We ran r2SCAN meta-GGA on yttrium tungstate (Y<sub>2</sub>W<sub>3</sub>O<sub>12</sub>) [P-1] and found that its volume of the unit cell is 458.0 Å³, its number of formula units Z is 2 and its volume per atom is 13.47 Å³.

When zirconium nitride bromide (ZrNBr) [Pmmn] is calculated with DFT-LDA, the volume of the unit cell is 122.9 Å³, the number of atoms in the cell is 6 and the volume per atom is 20.48 Å³.

When RhSi<sub>4</sub>O<sub>8</sub>N<sub>2</sub>Br [P2<sub>1</sub>/m] is calculated with r²SCAN+rVV10, the volume of the unit cell is 509.1 Å³ and the number of formula units Z is 2.

When Hg<sub>3</sub>(HF)<sub>2</sub>(OH)<sub>3</sub>F<sub>3</sub> [P2<sub>1</sub>] is calculated with r²SCAN+rVV10, the volume of the unit cell is 363.5 Å³ and the number of formula units Z is 2.

When SiGe [P3m1] is calculated with r2SCAN meta-GGA, the volume of the unit cell (6 atoms) is 128.5 Å³ and the volume per atom is 21.41 Å³.

We ran WC on L12 Pt<sub>3</sub>Fe (remark: not the ground state) and found that its volume of the unit cell (Z = 1) is 57.86 Å³.

We ran r2SCAN meta-GGA on MnPd12Cu3 [P4/mmm] and found that its volume of the unit cell is 229.0 Å³ and its number of formula units Z is 1.

When ordered Al<sub>0.5</sub>In<sub>0.5</sub> [Fd-3m] is calculated with PET-OMAD-S (machine-learned potential), the volume of the unit cell is 680.8 Å³, the number of atoms in the cell is 32 and the volume per atom is 21.28 Å³.

We ran MACE-MPA-0 (machine-learned potential) on LaNiGeN [P4/nmm] and found that its volume of the unit cell (Z = 2) is 130.3 Å³ and its volume per atom is 16.28 Å³.

When Ga<sub>2</sub>Si<sub>2</sub>O<sub>7</sub> [C2/m] is calculated with DFT (PBEsol), the volume of the unit cell is 228.6 Å³ and the number of atoms in the cell is 22.

We ran Stillinger-Weber (force field) on CdZnSeTe [R3m] and found that its volume of the unit cell (hexagonal axes) is 334.0 Å³ and its number of formula units Z is 3.

We ran DFT (PBEsol) on EuAg<sub>2</sub>Si<sub>2</sub> [I4/mmm] and found that its volume of the unit cell (Z = 2) is 186.1 Å³.

We ran HSE06 hybrid DFT on Zn<sub>2</sub>TaN<sub>3</sub> [Cmc2<sub>1</sub>] and found that its volume of the unit cell (24 atoms) is 304.8 Å³ and its volume per atom is 12.70 Å³.

When Sc<sub>6</sub>S<sub>5</sub> [C2/m] is calculated with r²SCAN+SOC, the volume of the unit cell (22 atoms) is 410.6 Å³.

We ran HSE06+D3(BJ) on C<sub>10</sub>H<sub>12</sub>As<sub>2</sub>O<sub>8</sub>S<sub>2</sub> [P-1] (remark: doubtful: the cell isn't fully relaxed) and found that its volume of the unit cell (34 atoms) is 357.3 Å³ and its volume per atom is 10.51 Å³.

When Rb<sub>3</sub>TlTe<sub>2</sub>O<sub>8</sub> [P-3m1] is calculated with r2SCAN meta-GGA, the volume of the unit cell is 292.5 Å³ and the number of atoms in the cell is 14.

We ran SevenNet-0 (machine-learned potential) on ordered Ta<sub>0.25</sub>Nb<sub>0.75</sub>Fe<sub>3</sub> [Im-3m] and found that its volume of the unit cell is 415.0 Å³, its number of atoms in the cell is 32 and its volume per atom is 12.97 Å³.

When ScTiRe<sub>4</sub> [F-43m] is calculated with r2SCAN meta-GGA, the volume of the unit cell is 399.3 Å³ and the number of atoms in the cell is 24.

We ran DFT (PBEsol) on ordered LiMgAs<sub>0.5</sub>P<sub>0.5</sub> [P-4m2] and found that its volume of the unit cell (6 atoms) is 111.3 Å³.

We ran DFT (PBEsol) on GdY<sub>3</sub>Sc<sub>4</sub>O<sub>12</sub> [Pm] and found that its volume of the unit cell (Z = 1) is 242.3 Å³.

When InBiCl<sub>6</sub> [P312] is calculated with rVV10, the volume of the unit cell (Z = 1) is 233.5 Å³ and the volume per atom is 29.19 Å³.

We ran r2SCAN meta-GGA on Sc<sub>2</sub>RhAl [F-43m] and found that its volume of the unit cell (Z = 4) is 272.8 Å³ and its volume per atom is 17.05 Å³.

When Ca<sub>3</sub>SnPb<sub>2</sub>Se<sub>6</sub> [C2/m] is calculated with MS-PBEl, the volume of the unit cell is 674.8 Å³ and the number of formula units Z is 2.

When Ti<sub>5</sub>MoSi<sub>4</sub> [P4/m] is calculated with mBEEF, the volume of the unit cell (Z = 1) is 147.5 Å³.

When Fe3Cu [Pm-3m] is calculated with PET-OMat-S (machine-learned potential), the volume of the unit cell (Z = 1) is 46.90 Å³.

We ran HSE06 hybrid DFT on Sr<sub>3</sub>LaAl<sub>3</sub>O<sub>9</sub> [R3c] and found that its volume of the unit cell (hexagonal axes) is 3043 Å³ and its number of atoms in the cell is 192.

When CsCuCdS<sub>2</sub> [Cmme] is calculated with PET-OMAD-S (machine-learned potential), the volume of the unit cell is 518.9 Å³ and the number of formula units Z is 4.

When ordered Hg<sub>0.2</sub>Cd<sub>0.8</sub>Te [I-4] is calculated with HSE06 hybrid DFT, the volume of the unit cell is 706.6 Å³, the number of atoms in the cell is 20 and the volume per atom is 35.33 Å³.

When K<sub>2</sub>ZrClI<sub>3</sub>Br<sub>2</sub> [Cm] is calculated with DFT (PBEsol), the volume of the unit cell (Z = 2) is 643.2 Å³.

When Li<sub>2</sub>(OH)F [I4mm] is calculated with r²SCAN+rVV10, the volume of the unit cell (10 atoms) is 107.1 Å³.

We ran DFT (PBEsol) on TaMoSi<sub>3</sub>C<sub>5</sub> [R3m] and found that its volume of the unit cell (hexagonal axes) is 346.5 Å³ and its number of atoms in the cell is 30.

When lithium selenate (Li<sub>2</sub>SeO<sub>4</sub>) [Fddd] is calculated with r²SCAN+D4, the volume of the unit cell (56 atoms) is 617.1 Å³.